ScYSb (space group P4/nmm) by PBEsol => unit-cell volume (6 atoms) 148.4 Å³, volume per atom 24.74 Å³
Sr2CuAu (space group P21/m) by r²SCAN => unit cell volume (Z = 2) 230.8 Å³
YMgGa (space group P4/nmm) by PBE => volume of the unit cell 139.1 Å³, number of atoms in the cell 6
MgCl2 (space group I-42d) by PBEsol (remark: doubtful) => unit cell volume (Z = 4) 369.8 Å³
Ga2Cu4Au5 (space group C2/m) by SevenNet-l3i5 (machine-learned potential) => cell volume V (22 atoms) 339.8 Å³
Zn4ZrBa (space group P6/mmm) by r²SCAN => cell volume V 133.2 Å³, number of formula units Z 1
MgGeF4 (space group P1) by rVV10 => cell volume V 167.9 Å³, number of formula units Z 2, volume per atom 13.99 Å³
BiF5 (space group I4/m) by PBE+D3(BJ) => cell volume 187.4 Å³, number of atoms in the cell 12